Calculated properties

With OFR2, we obtain for W3Ru4Ti (space group I4/mmm) an electronic density of states near the Fermi level (within about 0.2 eV) of 0.751 states/eV per atom.

Calculations on HfPt2Se5Te (space group P3m1) (-2.4% biaxial strain in the (0001) plane, other dimensions held) with DFT-LDA yield an electronic density of states near the Fermi level (within about 0.2 eV) of 0.147 states/eV per atom.

With DFT (PBEsol), we obtain for a (0 1 0)-oriented surface of Au6Mg2Pd (space group C2/m) (3.9 Å film) an electronic density of states near the Fermi level (within about 0.2 eV) of 0.389 states/eV per atom.

With optPBE-vdW, we obtain for a (1 0 0)-oriented surface of CuV3 (space group Cmmm) (9.2 Å film) an electronic density of states near the Fermi level (within about 0.2 eV) of 1.149 states/eV per atom.

With HSE06 hybrid DFT, we obtain for UCo4Sn (space group F-43m) an electronic density of states near the Fermi level (within about 0.2 eV) of 0.533 states/eV per atom.

Calculations on ScZrP (space group P4/nmm) with rVV10 yield an electronic density of states near the Fermi level (within about 0.2 eV) of 0.921 states/eV per atom.

With vdW-DF2, we obtain for a (10-10)-oriented surface of As2GaIn2Sb (space group P-3m1) (6.8 Å film) (remark: doubtful) an electronic density of states near the Fermi level (within about 0.2 eV) of 0.451 states/eV per atom.

With DFT (PBEsol), we obtain for a slab model of the (001) surface of Ge3Te4 (about 12 Å thick, with S for the outermost Te) (remark: doubtful) an electronic density of states near the Fermi level (within about 0.2 eV) of 0.414 states/eV per atom.

With r²SCAN+D3(BJ), we obtain for Bi2Te3-type In2Te3 (-2.4% uniaxial strain along [0001]) an electronic density of states near the Fermi level (within about 0.2 eV) of 0.219 states/eV per atom, an energy relative to the unstrained structure of 1.593 meV/atom and a uniaxial stress (+ tensile, − compressive) of -0.749 GPa.

With DFT (PBEsol), we obtain for Hf2VMo2 (space group R-3m) (+3.6% uniaxial strain along [11-20], other dimensions held) an electronic density of states near the Fermi level (within about 0.2 eV) of 1.127 states/eV per atom, an energy relative to the unstrained structure of 13.90 meV/atom and a uniaxial stress (+ tensile, − compressive) of 7.081 GPa.

Calculations on Cu3DyGa2 (space group P6/mmm) with LDA+U (remark: doubtful: the cells may be in different spin or electronic states, so their differences needn't come from the stated change) yield an electronic density of states near the Fermi level (within about 0.2 eV) of 0.822 states/eV per atom, a spin polarisation in the vicinity of the Fermi level of -45.46 % and a largest atomic spin magnetic moment of 4.242 μ_B.

With r²SCAN+rVV10, we obtain for AsNiSc2 (space group Amm2) an electronic density of states near the Fermi level (within about 0.2 eV) of 0.525 states/eV per atom and an average band velocity magnitude at EF of 3.062 10⁵ m/s.